Simulation summary

Task: estimate the r2SCAN+rVV10 result for C15H14N4O6 (space group P-1).
Answer: electron density of states mass 13 m_e, effective density of conduction states at 300 K 1.1e+21 per cm³, distance to the next conduction band 0.00 eV, hole mass 9.6 m_e, hole density of states mass 9.0 m_e and effective density of valence states at 300 K 6.8e+20 per cm³

Q: What does r2SCAN+rVV10 give for C22H42 (space group P-1)?
A: The electron density of states mass is 3.7 m_e, the effective density of conduction states at 300 K is 1.8e+20 per cm³, the distance to the next conduction band is 0.13 eV, the hole mass is 5.9 m_e, the hole density of states mass is 5.7 m_e and the effective density of valence states at 300 K is 3.5e+20 per cm³.

Q: What does DFT-r2SCAN give for δ-gallium(III) oxide?
A: The electron density of states mass is 0.26 m_e, the effective density of conduction states at 300 K is 3.3e+18 per cm³, the distance to the next conduction band is 3.92 eV, the hole mass is 3.1 m_e, the hole density of states mass is 13 m_e and the effective density of valence states at 300 K is 1.2e+21 per cm³.

Task: estimate the DFT-r2SCAN result for SrSn(PO4)2 (space group P-3).
Answer: electron density of states mass 0.62 m_e, effective density of conduction states at 300 K 1.2e+19 per cm³, distance to the next conduction band 3.28 eV, hole mass 2.7 m_e, hole density of states mass 5.0 m_e and effective density of valence states at 300 K 2.8e+20 per cm³

Task: estimate the DFT-r2SCAN result for PbPd2Pa2S6 (space group P-1).
Answer: electron density of states mass 5.1 m_e, effective density of conduction states at 300 K 2.9e+20 per cm³, distance to the next conduction band 0.08 eV, hole mass 1.1 m_e, hole density of states mass 2.9 m_e and effective density of valence states at 300 K 1.3e+20 per cm³

Task: estimate the DFT-r2SCAN result for LiLa2NbO6 (space group P21/c).
Answer: electron density of states mass 2.8 m_e, effective density of conduction states at 300 K 1.2e+20 per cm³, distance to the next conduction band 0.14 eV, hole mass 4.3 m_e, hole density of states mass 12 m_e and effective density of valence states at 300 K 9.9e+20 per cm³

Q: What does r2SCAN+U give for SrCrSn(PO4)3 (space group R-3)?
A: The electron density of states mass is 4.3 m_e, the effective density of conduction states at 300 K is 2.3e+20 per cm³, the distance to the next conduction band of its spin is 0.13 eV, the hole density of states mass is 29 m_e, the effective density of valence states at 300 K is 3.9e+21 per cm³ and the distance to the next valence band of its spin is 0.00 eV.

Task: estimate the DFT-r2SCAN result for KSmP2S7 (space group P21/c).
Answer: electron density of states mass 6.4 m_e, effective density of conduction states at 300 K 4e+20 per cm³, distance to the next conduction band 0.00 eV, hole mass 3.8 m_e, hole density of states mass 5.8 m_e and effective density of valence states at 300 K 3.5e+20 per cm³